{"compound": "ZnTe", "space_group": "P6422", "system": "-1% biaxial strain in the (10-10) plane", "experimental value": "unstrained ZnTe (F-43m): hole mass 0.6 m_e (300 K)", "method": "TASK", "harmonic average of the effective mass of holes over crystal directions [m_0]": 0.256}
{"compound": "KAuAl2O4", "space_group": "P-6m2", "system": "m/n superlattice, m = 1, n = 1", "method": "DFT-r2SCAN", "remark": "doubtful", "harmonic average of the effective mass of holes over crystal directions [m_0]": 3.611}